First-principles data

tetragonal Ca1 Hg22 Mg8 Ru1 Se32 [P4̄2m, tetragonal] was studied in r2SCAN+rVV10 (remark: the magnetic order is undecided), where its net spin moment equals 0.00 μB per atom.

orthorhombic Fe1 Mg6 O8 Zn1 [Cmmm, orthorhombic] was studied in HSE06, where its max abs(m) in Fe atomic spheres equals 3.43 μB.

Within r2SCAN, Ba2Mg6In3 [P-62m] is found to have a CIE 1976 lightness of 77, an a* of 1, a colour coordinate b* of -6 and a chroma in the CIE L*a*b* colour space of 6.

Within r2SCAN + spin-orbit coupling, conduction electrons in γ-zinc phosphate is found to have a peak thermoelectric power factor per relaxation time at 300 K of 2.8 ×10¹⁰ W/(m K² s), a peak thermoelectric power factor per relaxation time at 600 K of 7.7 ×10¹⁰ W/(m K² s) and a peak thermoelectric power factor per relaxation time at 900 K of 14 ×10¹⁰ W/(m K² s).

Within HSE06, a neutral vacancy on the Cu sublattice (VCu) in orthorhombic Cu2 Hg1 Se2 Sn1 Te2 [Fmm2, orthorhombic] (32-atom cell) is found to have an electronic density of states near the Fermi level (within about 0.4 eV) of 0.273 states/eV per atom.

LaRu2B2 [Fddd] was studied in r2SCAN, where its volume per atom equals 15.1 A^3/atom.

Within r2SCAN, FeCoAlB2 [Amm2] is found to have a formation enthalpy of -0.27 eV/atom.

Within SevenNet-0 (machine-learned potential), Sn2AsTeSe3 [C2] is found to have a formation enthalpy of -0.26 eV/atom.

Within revPBE, orthorhombic Ba3 Se7 Th1 [Imm2, orthorhombic] is found to have a formation enthalpy of -1.61 eV/atom.

tetragonal Ba2 Ge1 Pt4 Zn3 [P4̄m2, tetragonal] was studied in r2SCAN, where its principal EFG component V_zz at the Ba site equals 3.06 ×10²¹ V/m², its η of the EFG at Ba equals 0.23, its Ba quadrupolar coupling constant C_Q (absolute value) equals 17.5 MHz, its highest NQR transition frequency for Ba equals 8.82 MHz, its principal EFG component V_zz at the Ge site equals -3.14 ×10²¹ V/m² and its η of the EFG at Ge equals 0.00.

tetragonal Ba1 Cu1 Sn3 [I4mm, tetragonal] was studied in r2SCAN, where its volume per atom equals 26.9 A^3/atom.

Within r2SCAN, orthorhombic ordered YGe₀.₂₅Si₀.₇₅ [Pmm2, orthorhombic] is found to have a shear modulus of elasticity of 68.1 GPa, an elastic modulus (E) of 164 GPa, a Poisson's ratio (μ) of 0.20, a mass density of 4.84 g/cc, a bulk modulus −V(∂P/∂V) of 91.4 GPa and a universal anisotropic index of 0.43.

A native Sr interstitial (Srᵢ) in tetragonal strontium molybdate (in the growth that favours it most) was studied in r2SCAN with HSE06 band edges (remark: further charges may be stable), where its E_form (E_F at midgap) equals 1.76 eV.

Within HSE06, Ba3Mg2PuO9 [P-3m1] is found to have a theoretical single-spin-channel band gap of 2.56 eV.

Within r2SCAN+U, monoclinic Cl16 Ti7 [P2₁/c, monoclinic] is found to have a width of the fully spin-polarized energy window below the VBM of 0.25 eV and an energy separation between the spin-up and spin-down conduction band minima of 1.23 eV.

Within r2SCAN, tetragonal ordered BaGa₀.₅Al₃.₅ [P4̄m2, tetragonal] is found to have a volume per atom of 23.5 A^3/atom.

Within HSEsol, monoclinic Al1 Ca2 Nb1 O6 [P2₁/c, monoclinic] is found to have a theoretical electronic band gap of 5.22 eV.

Within r2SCAN, orthorhombic O7 Sc3 Ta1 [C222₁, orthorhombic] (remark: has imaginary modes) is found to have a largest imaginary phonon frequency of -77 cm-1, a max. phonon frequency of 950 cm-1 and a maximum ω_LO(Γ) of 950 cm-1.

rhombohedral Cr1 Cu3 S1 Te3 [R3m, rhombohedral] was studied in HSE06, where its theoretical electronic band gap equals 0.00 eV.

Within r2SCAN with HSE06 band edges, a native Cl interstitial (Clᵢ) in orthorhombic Ag1 Bi1 Cl2 S1 [Cmcm, orthorhombic] (in the growth that favours it most) is found to have an E_form (E_F at midgap) of 1.85 eV.

Within r2SCAN+rVV10, 78HfO₂-22MgO glass (mol%) (remark: a learned potential made the glass) is found to have a specific heat capacity in the harmonic approximation at 500 K of 0.358 J g⁻¹ K⁻¹ and a specific heat capacity in the harmonic approximation at 600 K of 0.370 J g⁻¹ K⁻¹.

A neutral vacancy on the Ca sublattice (VCa) in orthorhombic Ca1 P2 Pd5 [Immm, orthorhombic] (Ca-rich) was studied in r2SCAN, where its unrelaxed defect formation energy equals 3.68 eV and its change in net magnetisation equals 0.0 μB.

Within r2SCAN, orthorhombic O1 Sr2 Te1 [Cmcm, orthorhombic] is found to have a theoretical lowest direct bandgap of 2.03 eV.

Within r2SCAN+rVV10, Bi4Te5S [Cm] (remark: without LO-TO splitting) is found to have a highest-frequency Γ mode without LO–TO splitting of 208 cm-1.